We ran r2SCAN+rVV10 with HSE06 band edges on the tetragonal CaMoO4 (001)/cubic Gd2Ti2O7 (100) heterointerface (remark: 4f levels left out) and found that its valence offset (film less substrate) is 0.429 eV and its conduction offset (film less substrate) is 0.757 eV.
When TbGa3(BO3)4 (space group R32) is calculated with hybrid DFT (HSE06), the lattice thermal conductivity in its best direction at 300 K by the Boltzmann equation in HSE06 is 5.84 W/(m K).
We ran r2SCAN+rVV10 with HSE06 band edges on F on Se's site in Sc2TeSe2 (space group Immm) (in the growth that favours it most) and found that its formation energy with Fermi level at valence band top (charge +1) is 0.26 eV and its formation energy with Fermi level at valence band top (charge 0) is 1.58 eV.
When Zn2Pd2Y (space group I4/mmm) is calculated with DFT (r2SCAN), the states at the Fermi level is 0.44 per eV per atom.
When Cd vacancy in Cd4ZnS5 (space group R3m) (site 3a at 0 0 0.2) is calculated with r2SCAN with HSE06 band edges (remark: further charges may be stable), the emission width at 300 K (electron capture at charge -1) is 0.36 eV.
When AlCuNiHf (space group P6_3mc) is calculated with DFT (r2SCAN), the states at the Fermi level per eV per atom of its element (Hf 5d) is 1.00, the states at the Fermi level per eV per atom of its element (Ni 3d) is 0.64, the states at the Fermi level per eV per atom of its element (Cu 3d) is 0.17 and the states at the Fermi level per eV per atom of its element (Al 3p) is 0.40.
We ran DFT (r2SCAN) on Au2Ca (space group Imma) and found that its resistivity rise at 300 K is 0.34 % per K, its resistivity at 77 K is 2.9 μΩ cm, its resistivity of 8nm wire along best of three axes at 300 K is 22 μΩ cm, its current weighted mean free path at 300 K is 13 nm, its Drude lifetime at 300 K is 13 fs and its electronic thermal conductivity by Wiedemann Franz at 300 K is 56 W/(m K).
We ran HSE06+D3 on ZB InAs and found that its net magnetic moment is 0.00 μB/atom.
We ran DFT (r2SCAN) on Ag3Ca2Ba (space group P4/mmm) and found that its resistivity times mean free path along worst axis is 15.3 ×10⁻¹⁶ Ω m².
We ran r2SCAN+rVV10 with HSE06 band edges on cubic YPt2 (110) on top of cubic Gd2Sn2O7 (110) (remark: this method failed a lab check: a barrier's change between two metals on one substrate; 4f levels left out) and found that its electron barrier is 0.90 eV and its hole barrier is 3.65 eV.
We ran PBEsol+DMFT at 600 K with a fixed double counting on Fe5B2 (space group Cmmm) and found that its magnetic ions' share of the states at the poorer edge of the gap by DMFT, taken as 0 if there is no gap or a wide band sets it is 0.00 % and its mean lasting moment of the Fe atoms by DMFT is 1.61 μB.
We ran DFT (r2SCAN) on a neutral missing aluminum atom (VAl) in Al3Fe4 (space group I4/mmm) (site 4e at 0 0 0.29, Al-rich) and found that its formation energy is 2.01 eV.
When PuY6O12 (space group R-3) is calculated with r2SCAN+U, the net magnetic moment is 0.00 μB/atom.
When (NH4)2Fe3(P2O7)2·2H2O (space group P2_1/c) is calculated with r2SCAN+U+rVV10, the hole mass (along b) is 14 m_e.
When the (001) surface of β-OsP4 (space group P-1) (11.7 Å film) is calculated with TASK, the surface electron affinity is 4.32 eV.
We ran DFT (r2SCAN) on SrAu6Ge3 (space group R3) and found that its colour CIELAB (L*) is 81, its colour CIELAB (a*) is 0.00, its colour CIELAB (b*) is 1 and its colour CIELAB (C*) is 1.
When La3Zn3Si2 (space group Cmcm) is calculated with DFT (r2SCAN), the calculated band gap is 0.00 eV.
We ran DFT (r2SCAN) on Zn3Au2CuHf2Sc (space group Amm2) and found that its field gradient Vzz (Sc) is 2.03 ×10²¹ V/m², its field gradient's asymmetry (Sc) is 0.69, its quadrupole coupling size (Sc) is 10.8 MHz and its highest NQR line (Sc) is 2.19 MHz.
When Hf2C (space group P-3m1) is calculated with DFT (PBEsol), the density of states within about 0.2 eV of the Fermi level is 0.650 states/eV per atom, the mean Fermi velocity is 3.294 10⁵ m/s, the Drude plasma energy (mean over directions) is 3.826 eV, the Drude plasma energy (in the basal plane) is 4.271 eV, the Drude plasma energy (along c) is 2.724 eV and the resistivity times mean free path, ρλ (mean over directions) is 14.20 10⁻¹⁶ Ω m².
We ran DFT (r2SCAN) on GdAgRb2F6 (space group Fm-3m) and found that its net magnetic moment is 0.70 μB/atom.
When hexagonal Ru (10-10) grown on cubic GaP (100) is calculated with r2SCAN+rVV10, the shortest distance across is 2.28 Å and the interface dipole is -0.62 eV.
When AuCuPd2Sc2 (space group Amm2) (on the lattice of Sc2Pd2AgAu) is calculated with PET-MAD-S 1.6 (machine-learned potential), the lowest optical phonon at the zone centre (negative if imaginary) is 29.69 cm⁻¹.
When Sn2HfRa3O9 (space group P-3m1) is calculated with r2SCAN + SOC, the valence spin splitting is 0.00 meV, the valence spin splitting coefficient α is 0.00 eV Å, the conduction spin splitting is 0.00 meV and the conduction spin splitting coefficient α is 0.00 eV Å.
We ran r2SCAN+rVV10 on NpK2Rb3S6 (space group C2/m) and found that its mean Bader charge (Rb) is 0.81 e, its mean Bader charge (K) is 0.81 e, its mean Bader charge (Np) is 2.03 e and its mean Bader charge (S) is -1.01 e.
When SnCuHf (space group P6_3mc) is calculated with DFT-LDA (remark: doubtful: it includes the strain energy of another functional's geometry), the formation energy is -0.29 eV/atom.
We ran hybrid DFT (HSE06) on CrAsS4 (space group C2/m) (started as C2/m (form 1)) and found that its largest spin moment on one atom is 2.927 μB.
We ran DFT (r2SCAN) on TaZr2UC4 (space group R3m) and found that its largest atomic moment is 1.18 μB, its magnetisation is 0.16 T, its size of the spin polarisation at Fermi level is 53 % and its lead of parallel spins over the best other order is 6 meV per magnetic atom.
We ran GW (G₀W₀@r2SCAN) on Ba2SrMoO6 (space group C2/m) and found that its calculated least direct gap is 4.08 eV, its quasiparticle weight at valence top is 0.74, its quasiparticle weight at conduction bottom is 0.78, its calculated band gap with spin-orbit coupling is 3.95 eV and its calculated least direct gap with spin-orbit coupling is 4.08 eV.
When magnesium on the aluminum site (MgAl) in Al2GeSe (space group I-42d) is calculated with r2SCAN with HSE06 band edges, the transition level above valence band (0/-1) is 0.75 eV and the transition level below conduction band (0/-1) is 1.06 eV.
We ran hybrid DFT (HSE06) on FeCu3Na4O8 (space group R-3m) and found that its sizes of the largest moments within atomic spheres (Fe) is 4.05 μB, its sizes of the largest moments within atomic spheres (Cu) is 1.06 μB and its sizes of the largest moments within atomic spheres (O) is 0.46 μB.
We ran r2SCAN+U+rVV10 on Cr2RbCl6 (space group P-31m) and found that its hole mass (in the ab plane) is 19 m_e and its hole mass (along c) is 20 m_e.
When cubic RbBr (110) grown on tetragonal BaTiO3 (110) is calculated with r2SCAN+rVV10, the work of separation is 0.63 J/m², the shortest distance across is 2.70 Å and the interface dipole is -0.21 eV.